[CHGNet 0.3.0 (machine-learned potential)] B27 FeB: cell volume V = 63.95 Å³, number of atoms in the cell = 8
[PBE] Ni2IrCoGe4 (#6): unit cell volume = 114.8 Å³, number of formula units Z = 1
[r2SCAN] Ge2SSe (R-3m): cell volume (hexagonal axes) = 250.0 Å³, number of formula units Z = 3
[PET-MAD-S 1.6 (machine-learned potential)] GaHgCdLiTe4 (#82): cell volume (Z = 2) = 521.4 Å³, volume per atom = 32.59 Å³